Simulation summary

Task: estimate the r2SCAN meta-GGA result for Ta3C (R-3m).
Answer: bulk modulus B 243 GPa

Q: What does r2SCAN+rVV10 with HSE06 band edges give for hexagonal LaSeF (10-10) deposited on rhombohedral KNdS2 (10-14) (remark: 4f levels left out)?
A: The valence band step from KNdS2 to LaSeF is 0.32 eV and the conduction band step from KNdS2 to LaSeF is -0.31 eV.

Q: What does r2SCAN meta-GGA give for Eu(CO3)F (C2)?
A: The ⟨V_Bader⟩(Eu) is 14.6 Å³, the ⟨V_Bader⟩(C) is 2.9 Å³, the ⟨V_Bader⟩(O) is 13.1 Å³ and the ⟨V_Bader⟩(F) is 12.2 Å³.

Task: estimate the r2SCAN meta-GGA result for Zn2PdY(001) surface (Cmcm) (terminated by Zn over YPd).
Answer: E_surf 1.3 J m⁻²

Task: estimate the r2SCAN meta-GGA result for Zn2Pt2Ba (I4/mmm).
Answer: EFG V_zz (Ba) 3.89 ×10²¹ V/m², asymmetry parameter η of the Ba EFG tensor 0.00, magnitude of the Ba quadrupole coupling constant 22.2 MHz, highest Ba NQR frequency 11.1 MHz, EFG V_zz (Zn) 2.22 ×10²¹ V/m² and asymmetry parameter η of the Zn EFG tensor 0.00

Q: What does r2SCAN+U give for a random substitutional alloy of BaMo0.5Zr0.5(PO4)2 (P-1)?
A: The enthalpy of formation is -2.9 eV per atom.

Task: estimate the r2SCAN meta-GGA result for the (001) surface of MgS (P42/mnm) (10.2 Å film).
Answer: calculated lowest direct band-gap energy E_dir 3.764 eV

Task: estimate the BEEF-vdW result for TaPt (Cmcm) (remark: without LO-TO splitting).
Answer: highest optical phonon frequency at Γ 185 cm^-1

Q: What does r2SCAN meta-GGA give for InAuTi (P6_3/mmc)?
A: The EFG V_zz (Ti) is 1.16 ×10²¹ V/m², the asymmetry parameter η of the Ti EFG tensor is 0.00, the magnitude of the Ti quadrupole coupling constant is 6.93 MHz, the highest Ti NQR frequency is 1.48 MHz, the EFG V_zz (In) is 4.83 ×10²¹ V/m² and the asymmetry parameter η of the In EFG tensor is 0.00.

Q: What does PET-OMat-S (machine-learned potential) give for Mg2Cd2SSe2Te (Amm2)?
A: The minimum optical phonon frequency ω_min at the Γ point (imaginary modes negative) is 33.78 cm^-1.

Q: What does r2SCAN meta-GGA give for AlGaB2N4 (Amm2) (biaxial ε_∥ = -0.8%, (001) plane)?
A: The E_strain is 1.831 meV/atom and the avg. in-plane stress (+ = tension) is -4.090 GPa.

Task: estimate the DFT (PBEsol) result for FeInAl2 (I4/mmm) (remark: without LO-TO splitting).
Answer: highest optical phonon frequency at Γ 332 cm^-1

Task: estimate the r2SCAN meta-GGA result for ZnMg2Dy (F-43m) (remark: 4f moments left out).
Answer: net spin moment 0.0 Bohr magnetons per atom

Task: estimate the r2SCAN meta-GGA result for CuPd3 (P-3m1).
Answer: average volume per atom 14 Å³/atom

Task: estimate the r2SCAN+rVV10 result for CuSi8As8S7 (P1).
Answer: net spin moment 0.0 Bohr magnetons per atom

Q: What does r2SCAN meta-GGA give for 155Gd Mössbauer spectroscopy of Gd3Ba3NaSi6O20 (Ama2)?
A: The average isomer shift relative to the SmPd3 source is 0.55 mm/s.